KNb4Sb5O18 in #8; G0W0 from r2SCAN; computed fundamental band gap from G₀W₀ 4.18 eV
Bi3NbO7 in #20; G0W0 from r2SCAN; computed fundamental band gap from G₀W₀ 3.18 eV
M'-fergusonite HoTaO4; G0W0 from r2SCAN (remark: 4f levels left out); computed fundamental band gap from G₀W₀ 6.30 eV
Ge6SiO8 in #216; G0W0 from r2SCAN; computed fundamental band gap from G₀W₀ 4.21 eV
Ba2HfO4 in #139; G0W0 from r2SCAN; computed fundamental band gap from G₀W₀ 5.32 eV
Cs2PrF5 in #62; G0W0 from r2SCAN (remark: 4f levels left out); computed fundamental band gap from G₀W₀ 10.48 eV
K2MgGeTe4 in #121; G0W0 from r2SCAN; computed fundamental band gap from G₀W₀ 1.71 eV